crystal  symmetry  system  theory  result
Sc2ZrIn3  No. 123  -  DFT-r2SCAN  net magnetization 0.00 μB/atom
NbS2/monolayer PbI2  -  -  r2SCAN+rVV10  unrelaxed W_sep 0.209 J/m^2; out-of-plane spacing between the 2D layer and the electrode 3.42 Å; contact work function 6.30 eV; vacuum level (VL) shift due to the added sheet -0.232 eV
Zn2GaO2N  No. 36  v_Zn defect, at the chemical potentials of the host's decomposition phases  r2SCAN with HSE06 band edges  formation energy at the VBM for charge state +1 4.96 eV; formation energy at the VBM for charge state -1 5.94 eV; formation energy at the VBM for charge state -2 8.31 eV
MgTiMo(PO4)3  R3c  -  DFT-HSE06  calculated E_g 1.40 eV